Calculated properties

GdCl3 (space group P63/mmc) by r2SCAN -> formation energy per atom -2.37 eV/atom; vs experimental value: GdCl3 (P63/m): formation enthalpy = -1004 kJ/mol (298 K)